First-principles data

| compound | space group | system | theory | result |
|---|---|---|---|---|
| Cs4SnGeS6 | Cm | - | r2SCAN+rVV10 | calculated bandgap 2.88 eV |
| half-Heusler PtTiGe | - | -1% strain applied along the [111] axis | rMS-RPBEl | energy relative to the unstrained structure 1.106 meV/atom; tension-positive uniaxial stress -1.971 GPa |
| tetragonal W5V4Nb | P4/mmm | (110) surface plane, t_film = 6.5 Å | GGA-PBEsol | work function φ 4.85 eV |
| trigonal Cr2Co4O9 | P-3c1 | - | r²SCAN | ΔEf -1.67 eV per atom |
| rhombohedral Hf2InCuO6 | R3 | neutral Hf_i center, 70 atoms per supercell, pure elements as reference | r2SCAN+rVV10 | energy of formation 0.72 eV |
| CsKGeSe2S | C2/m | - | r2SCAN + spin-orbit coupling | valence-band spin splitting 0.00 meV; k-linear spin-splitting coefficient of the valence band 0.00 eV Å; magnitude of the conduction-band spin splitting 0.00 meV; spin-splitting coefficient α for conduction electrons 0.00 eV Å |
| monoclinic Ba4Te2SeS | P2/m | - | r2SCAN+rVV10 shifted to the HSE06 gap | calculated E_onset − Eg 0.34 eV; absorption threshold for vertical transitions at α = 10 μm⁻¹ 2.97 eV; α at 589 nm (direct transitions only) 0.00 per μm; ideal PCE at 0.5 μm absorber thickness (direct transitions only) 7.9 % |
| rhombohedral Pd9Ca2Sr | R-3m | - | r²SCAN | width of the hyperbolic region 0.00 eV; interband ε2 averaged over 800–2500 nm 39 |